{"formula": "SnHgSe2", "sg": "R3m", "case": "nanosheet, 1 layer", "xc": "SevenNet-l3i5+D3(BJ) (machine-learned potential)", "cleavage energy [J/m^2]": 0.37}
{"formula": "Gd2VO4(AsO4)", "sg": "I-4m2", "case": "at 300 K", "xc": "r²SCAN", "cutoff frequency for 50% of the phonon heat transport in 100 nm grains [cm^-1]": 72, "cutoff frequency for 90% of the phonon heat transport in 100 nm grains [cm^-1]": 166}
{"formula": "RbCuCl4", "sg": "P2_1/c", "xc": "r2SCAN+rVV10", "Rb 4p PDOS per atom integrated over occupied states": 6.0, "normalized first moment of the occupied Rb 4p projected density of states about the VBM [eV]": -8.42, "Cu 3d PDOS per atom integrated over occupied states": 9.2, "normalized first moment of the occupied Cu 3d projected density of states about the VBM [eV]": -2.85, "Cl 3p PDOS per atom integrated over occupied states": 5.5, "normalized first moment of the occupied Cl 3p projected density of states about the VBM [eV]": -1.66}
{"formula": "SbN (antimony mononitride)", "sg": "P6_3mc", "xc": "r²SCAN", "ρ_calc [g/cm³]": 5.17, "decomposition energy (negative if stable) [meV atom⁻¹]": 679, "E_coh [eV/atom]": 3.00}
{"formula": "AgBi2RhO6", "sg": "R3", "case": "p-type conduction", "xc": "r2SCAN + spin-orbit coupling", "remark": "The undoped crystal's own electrons and holes change the coefficient by 10 μV/K or more up to 10¹⁹ per cm³ at 300 K, up to 10²⁰ at 600 K and up to 10²¹ at 900 K, and the second set's often at heavier doping and lower temperature too. Those values, of which some even have their sign reversed, hang on the gap, and on giving electrons and holes the same relaxation time. r2SCAN usually makes a gap too narrow. HSE06 gives these bands a gap of 0.86 eV", "thermoelectric power at 600 K and a carrier density of 1e+18 cm⁻³ [uV/K]": -110, "thermoelectric power at 600 K and a carrier density of 1e+19 cm⁻³ [uV/K]": -80, "thermoelectric power at 600 K and a carrier density of 1e+20 cm⁻³ [uV/K]": 176, "thermoelectric power at 600 K and a carrier density of 1e+21 cm⁻³ [uV/K]": 166}
{"formula": "Ba2TiO4 (dibarium titanate)", "sg": "P2_1/c", "case": "titanium self-interstitial", "xc": "HSE06", "transition level ε(-3/-2) measured from the VBM [eV]": 5.74, "transition level ε(-3/-2) measured down from the CBM [eV]": 0.02}
{"formula": "In3SnO6", "sg": "R-3", "xc": "r²SCAN", "optical dielectric constant (real part, 633 nm)": 0.61, "imaginary relative permittivity (2nk) at 633 nm": 0.28}
{"formula": "Ba3GeO5", "sg": "P-43m", "xc": "r²SCAN", "O 2p PDOS per atom integrated over occupied states": 5.3, "normalized first moment of the occupied O 2p projected density of states about the VBM [eV]": -2.30}
{"formula": "CeCoH6", "sg": "R-3m", "xc": "r²SCAN", "EFG tensor eigenvalue Vzz for Co [×10²¹ V/m²]": -2.21, "EFG asymmetry (Co)": 0.00, "Co quadrupolar coupling constant CQ (absolute value) [MHz]": 22.5, "highest ν_NQR(Co) [MHz]": 4.81, "EFG tensor eigenvalue Vzz for H [×10²¹ V/m²]": 1.06, "EFG asymmetry (H)": 0.37}
{"formula": "Rb2SiP4O13", "sg": "P-1", "xc": "HSE06", "computed direct band gap [eV]": 7.34, "computed Eg (with SOC) [eV]": 7.32}
{"formula": "AgGe2AsP2", "sg": "Cmc2_1", "xc": "HSE06+D3", "formation energy from the elements [eV/atom]": 0.03}
{"formula": "BiAuO2", "sg": "P21/m", "xc": "r2SCAN+rVV10", "convex hull distance ΔE_hull [meV atom⁻¹]": 70, "E_coh [eV/atom]": 3.86, "ρ_calc [g/cm³]": 10.63, "ΔEf with SOC [eV/atom]": -0.726}
{"formula": "BaSr2Pt7B2", "sg": "R-3m", "xc": "r²SCAN", "ρλ figure of merit along the worst transport axis [×10⁻¹⁶ Ω m²]": 38.4}
{"formula": "C12H8ClFN4O7", "sg": "P-1", "xc": "r2SCAN + spin-orbit coupling", "energy separation of the spin-split valence bands [meV]": 0.00, "VB spin-splitting coefficient α [eV Å]": 0.00, "spin-orbit-induced spin splitting in the conduction band [meV]": 0.00, "conduction-band spin-splitting coefficient α [eV Å]": 0.00}
{"formula": "Zr2Nb2C3(100) slab", "sg": "C2/m", "case": "top layer a half-occupied layer of C, then Zr", "xc": "r²SCAN", "specific surface energy [J/m^2]": 2.94}
{"formula": "Y8IrGa2", "sg": "C2/m", "case": "193Ir nuclear gamma resonance (NGR) spectrum", "xc": "r²SCAN", "δIS (Ir, rel. to Ir metal) [mm/s]": 2.51}